Computed values

NNb3Zn3 (space group Fd-3m, No. 227) | DFT-r2SCAN | density: 8.28 g/cc | energy relative to competing phases: -34 meV/atom | cohesive energy E_c: 4.68 eV atom⁻¹ | DOS at the Fermi level: 0.58 per eV per atom
CoO3Rb3 (space group P63/m, No. 176) | r²SCAN+U | energy above the convex hull: 0.0 meV/atom | density: 3.75 g/cc
VCoP (space group Pnma) | DFT-r2SCAN | V-site V_zz: 2.12 ×10²¹ V/m² | η of the EFG at V: 0.90 | magnitude of the V quadrupole coupling constant: 2.66 MHz | highest NQR transition frequency for V: 0.521 MHz | Co-site V_zz: 0.96 ×10²¹ V/m² | η of the EFG at Co: 0.41
LaOAt (space group P4/nmm), sheet, 2 layers | LAK | E_vac − E_CBM: 2.53 eV
ordered MgS0.2Se0.8 (space group Immm, No. 71) | DFT-PBEsol | lowest optical phonon frequency at Γ (imaginary shown as negative): 88.72 cm⁻¹ | average ε_∞: 6.449 | directionally averaged lattice thermal conductivity κ_L at 300 K: 6.244 W m⁻¹ K⁻¹ | mean phonon thermal conductivity κ_ph at 300 K, excluding phonon-isotope scattering: 6.348 W m⁻¹ K⁻¹ | directionally averaged long-wavelength refractive index: 2.540
AcPt2Th (space group R-3m, No. 166) | DFT-r2SCAN | density of states at the Fermi level with spin-orbit coupling: 0.40 per eV per atom
AuBaO3Sr (space group C2/m, No. 12) | DFT-r2SCAN | NN Au–O separation: 2.07 angstrom | NN Sr–O separation: 2.47 angstrom | NN Ba–O separation: 2.55 angstrom
scheelite-type AgO4Tc | DFT-r2SCAN | theoretical direct band gap: 1.88 eV
Sr6As3O (space group Cmc21) | r²SCAN+rVV10 | energy above the convex hull: 110 meV/atom | cohesive energy E_c: 3.92 eV atom⁻¹ | density: 3.91 g/cc
Ce2CsS4 (space group Pnma, No. 62) | r²SCAN+rVV10 | DOS(E_F): 1.60 per eV per atom
Li10N3Br (space group P-6m2) | DFT-r2SCAN | mean atomic volume: 12.9 A^3/atom
Cu2FPSe4 (space group C2221, No. 20) | r²SCAN+rVV10 | density: 4.69 g/cc | energy relative to competing phases: 24 meV/atom | cohesive energy E_c: 3.48 eV atom⁻¹ | DOS at the Fermi level: 0.69 per eV per atom
CaPtSi2 (space group Cmcm, No. 63) | DFT-r2SCAN | Re ε_r at 633 nm wavelength: 0.15 | imaginary dielectric function ε_2(633 nm): 14
GaAs/GaAs0.8125Sb0.1875 on GaAs(001) | HSE06 + spin-orbit coupling | conduction band lineup (GaAs0.8125Sb0.1875 measured from GaAs): -0.010 eV | valence band lineup (GaAs measured from GaAs0.8125Sb0.1875): -0.305 eV | theoretical energy gap of GaAs: 1.304 eV | theoretical energy gap of GaAs0.8125Sb0.1875: 0.989 eV
InNa3Se6Tm2 (space group C2/m, No. 12), Eu_Na defect, at (0, 0.33, 0), Wyckoff 4g, synthesis conditions most conducive to this defect | r²SCAN+rVV10 with HSE06 band edges (remark: further charges may be stable) | formation energy (E_F = E_g/2): -0.01 eV
rock-salt AsTh | Eliashberg theory (on r²SCAN's linear response, with PBEsol's spin-orbit correction) | Sommerfeld coefficient γ (r2SCAN, SOC-corrected where applicable): 4.67 mJ/(mol K²) | anisotropic Eliashberg Tc with the r2SCAN functional (incl. SOC correction, if any): 0.3 K | electron-phonon coupling parameter λ_el-ph: 0.41 | T_c (isotropic Migdal–Eliashberg): 0.3 K | defect-free London length λ_L calculated with r2SCAN, including the spin-orbit correction if any: 44 nm | intrinsic coherence length ξ_0 (r²SCAN, SOC-corrected where applicable): 2396 nm
AsH2O4Rb (space group Fdd2, No. 43) | DFT-r2SCAN | Rb 4p electron count per atom (filled states): 6.0 | occupied Rb 4p band centre relative to the VBM: -7.82 eV | H 1s electron count per atom (filled states): 0.4 | occupied H 1s band centre relative to the VBM: -6.26 eV | As 4s electron count per atom (filled states): 0.6 | occupied As 4s band centre relative to the VBM: -8.27 eV
In5LaRh (space group P4/mmm, No. 123) | SevenNet-l3i5 (machine-learned potential) | ΔE_f: -0.49 eV atom⁻¹
AlPt4Sc5 (space group P4/mmm, No. 123) | DFT-r2SCAN | reflectance at a wavelength of 450 nm: 28 % | reflectance at a wavelength of 550 nm: 48 % | reflectance at a wavelength of 633 nm: 58 % | reflectance at a wavelength of 650 nm: 59 %
C11H13N5 (space group C2/c, No. 15) | r²SCAN+rVV10 | ΔE_f: -0.04 eV atom⁻¹
Ca2InPt (space group P4/mmm, No. 123) | OFR2 | electronic density of states near the Fermi level (within about 0.2 eV): 0.484 states/eV per atom
Hf2NiRuSb2 (space group I-42d, No. 122), 300 K | DFT-r2SCAN | lattice thermal conductivity along the a axis within a single 100 nm grain: 6.7 W m⁻¹ K⁻¹ | phonon thermal conductivity in the b direction inside one 100 nm grain: 6.7 W m⁻¹ K⁻¹ | c-axis κ_ph within one 100 nm crystallite: 5.9 W m⁻¹ K⁻¹
Pm-3m VTc(110) on P-3m1 TiS2(0001) | r²SCAN+rVV10 | smallest cross-interface atomic separation: 2.31 angstrom | interface dipole: -1.06 eV
Tl2HfI5Cl (space group I4mm) | r²SCAN+rVV10 | electron effective mass m_n* (density of states): 1.3 mₑ | conduction-band effective DOS at 300 K: 3.7e+19 per cm³ | energy separation between the two lowest conduction bands: 0.26 eV | effective hole mass: 0.75 mₑ | m_dh*: 2.3 mₑ | effective density of states at the valence band edge at 300 K: 8.6e+19 per cm³
delta-GaSe, N_Se defect, 2b site (1/3, 2/3, 0.61) | r²SCAN+rVV10 with HSE06 band edges | (0/-) acceptor level above the valence band: 0.13 eV | (0/-) acceptor level below the conduction band: 1.73 eV
Cl4NaPu (space group P4/mmm, No. 123) | r²SCAN+rVV10 | magnitude of the Pu spin magnetic moment with spin-orbit coupling: 4.65 Bohr magnetons | total spin magnetic moment with spin-orbit coupling: 4.88 μB per formula unit
BaLa2MnSe5 (space group I4/mcm, No. 140) | r²SCAN+rVV10 | mean on-site interatomic force constant (IFC) for Ba: 39 N/m | mean on-site interatomic force constant (IFC) for La: 101 N/m | mean on-site interatomic force constant (IFC) for Mn: 129 N/m | mean on-site interatomic force constant (IFC) for Se: 90 N/m
Ba3O6W (space group R-3, No. 148), (21-34) surface plane, top layer Ba, then Ba2O6, from the bulk band edges | DFT-r2SCAN | E_vac − E_CBM: 0.90 eV
NiPt4Rh4 (space group I4/mmm, No. 139) | DFT-r2SCAN | Ni-site V_zz: 3.59 ×10²¹ V/m² | η of the EFG at Ni: 0.00 | magnitude of the Ni quadrupole coupling constant: 14.1 MHz | highest NQR transition frequency for Ni: 7.03 MHz | η of the EFG at Rh: 0.46
FNZr (space group P21/c, No. 14), 300 K | DFT-r2SCAN | v_median of heat carriers along the axis of largest κ: 3.1 km/s | median lifetime of heat-carrying phonons along the direction of highest thermal conductivity: 2.6 ps
alpha-B, H_i defect | r²SCAN with HSE06 band edges | FWHM at 300 K of the luminescence from hole capture by a centre of charge -1: 0.54 eV
Ge3La5N9 (space group Aea2, No. 41) | DFT-r2SCAN | energy above the convex hull: 0.0 meV/atom | cohesive energy E_c: 5.45 eV atom⁻¹ | density: 6.59 g/cc